Task: estimate the r²SCAN+U result for TiTaO4 in No. 14.
Answer: calculated minimum direct energy gap 1.13 eV and bandgap calculated with spin–orbit coupling (SOC) 0.96 eV